Crystal	Space group	measured	Theory	Remark	Result
Mg3Ag3Ga8	Immm	-	r²SCAN	-	colour CIELAB (L*) 88; colour CIELAB (a*) -1; colour CIELAB (b*) 0.00; colour CIELAB (C*) 1
KInH	R-3m	-	r2SCAN+rVV10	-	interband ε2 (0.5 eV) 9.2; interband ε2 (0.75 eV) 6.3; interband ε2 (1 eV) 5.3; interband ε2 (1.25 eV) 6.9; interband ε2 (1.5 eV) 9.2; interband ε2 (2 eV) 11
Sc(OH)2Cl	P2_1/m	Sc(OH)2Cl (phase not stated): formation enthalpy = -303 kcal/mol (298 K)	r2SCAN+rVV10	-	formation energy -2.22 eV/atom
TiRhPt4	C2/m	-	r²SCAN	-	colour CIELAB (L*) 85; colour CIELAB (a*) 0.00; colour CIELAB (b*) -2; colour CIELAB (C*) 2
Tl2ZnCl4 (thallium tetrachlorozincate)	P2_1/m	-	r2SCAN+rVV10 shifted to the HSE06 gap	-	onset of direct absorption at 1 per μm 4.68 eV; calculated onset above band gap 0.16 eV; onset of direct absorption at 10 per μm 5.07 eV; direct absorption at 589 nm 0.00 per μm; efficiency of an ideal solar cell 0.5 μm thick by direct absorption 0.0 %
LaAcNb2O8	I-4	-	r²SCAN	-	mean Bader charge (La) 2.26 e; mean Bader charge (Ac) 2.37 e; mean Bader charge (Nb) 2.74 e; mean Bader charge (O) -1.27 e
amorphous Si84Mg10P6 oxide	-	-	r2SCAN+rVV10	a learned potential made the glass	harmonic heat capacity (500 K) 0.977 J/(g K); harmonic heat capacity (600 K) 1.04 J/(g K)
Sr3In2O5Te	P4/mmm	-	HSE	-	volume 18.1 Å³/atom